Q: What does hybrid DFT (HSE06) give for the Li(i)-S(O) complex in wurtzite ZnO [#186]?
A: The binding energy (positive if they attract) (S_O(0) + Li_i(+1) → S_O–Li_i(+1)) is 0.14 eV.

Task: estimate the hybrid DFT (HSE06) result for the Mg(Si)-Al(Si) complex in alpha-quartz SiO2 (remark: Al_Si–Mg_Si(-3) may not be converged).
Answer: binding energy (positive if they attract) (Al_Si(-1) + Mg_Si(-2) → Al_Si–Mg_Si(-3)) -2.19 eV

Task: estimate the hybrid DFT (HSE06) result for the Si(Sc)-Si(Sc) complex in cubic Sc2O3 [#206] (remark: the host may rearrange around Si_Sc–Si_Sc(+4)).
Answer: binding energy (positive if they attract) (Fermi level at the host's own trapped hole's level) 0.89 eV

Task: estimate the hybrid DFT (HSE06) result for the H(i)-V(Ge) complex in rutile GeO2 [#136] (remark: the host may rearrange around v_Ge–H_i(0); v_Ge–H_i can rearrange into a lower defect; the host may rearrange around v_Ge(-1); v_Ge can rearrange into a lower defect).
Answer: binding energy (positive if they attract) (v_Ge(-1) + H_i(+1) → v_Ge–H_i(0)) 2.39 eV

Task: estimate the hybrid DFT (HSE06) result for Ge on La's site next to N on O's site in hexagonal La2O3 [P-3m1] (remark: Ge_La–N_O(+5) may not be converged; N_O(+4) may not be converged).
Answer: binding energy (positive if they attract) (Ge_La(+1) + N_O(+4) → Ge_La–N_O(+5)) 0.60 eV

Q: What does hybrid DFT (HSE06) give for the V(S)-Cl(S) complex in 2H-WS2?
A: The binding energy (positive if they attract) (Cl_S(+1) + v_S(0) → Cl_S–v_S(+1)) is 0.05 eV, the binding energy (positive if they attract) (Cl_S(+1) + v_S(-1) → Cl_S–v_S(0)) is 0.65 eV and the binding energy (positive if they attract) (Cl_S(0) + v_S(-1) → Cl_S–v_S(-1)) is 0.56 eV.

Q: What does hybrid DFT (HSE06) give for the Mg(In)-F(O) complex in bixbyite In2O3?
A: The binding energy (positive if they attract) (F_O(+1) + Mg_In(0) → F_O–Mg_In(+1)) is 0.28 eV and the binding energy (positive if they attract) (F_O(+1) + Mg_In(-1) → F_O–Mg_In(0)) is 0.68 eV.

Q: What does DFT (r2SCAN) give for the Re(Mo)-N(S) complex in 2H-MoS2 [#194] (remark: the donor level of Re_Mo is probably too deep)?
A: The binding energy (positive if they attract) (N_S(-1) + Re_Mo(+1) → N_S–Re_Mo(0)) is 0.50 eV.

Q: What does hybrid DFT (HSE06) give for the S(O)-Hf(Ga) complex in β-Ga2O3?
A: The binding energy (positive if they attract) (Hf_Ga(+1) + S_O(+2) → Hf_Ga–S_O(+3)) is -1.07 eV and the binding energy (positive if they attract) (Hf_Ga(+1) + S_O(0) → Hf_Ga–S_O(+1)) is -0.56 eV.

Q: What does PBE0 give for the Zr(Al)-C(Al) complex in alpha-Al2O3 [#167] (remark: C_Al–Zr_Al(-3) has rearranged away from the named sites; the host may rearrange around C_Al–Zr_Al(-3); the host may rearrange around C_Al(-3))?
A: The binding energy (positive if they attract) (C_Al(-3) + Zr_Al(0) → C_Al–Zr_Al(-3)) is 2.90 eV.

Q: What does hybrid DFT (HSE06) give for the Sn(Ga)-Cd(Ga) complex in wurtzite GaN?
A: The binding energy (positive if they attract) (Cd_Ga(0) + Sn_Ga(+1) → Cd_Ga–Sn_Ga(+1)) is 0.08 eV and the binding energy (positive if they attract) (Cd_Ga(-1) + Sn_Ga(+1) → Cd_Ga–Sn_Ga(0)) is 0.45 eV.

Q: What does PBE0 give for the O(F)-La(Ca) complex in CaF2 [#225]?
A: The binding energy (positive if they attract) (La_Ca(+1) + O_F(0) → La_Ca–O_F(+1)) is 0.04 eV and the binding energy (positive if they attract) (La_Ca(+1) + O_F(-1) → La_Ca–O_F(0)) is 1.23 eV.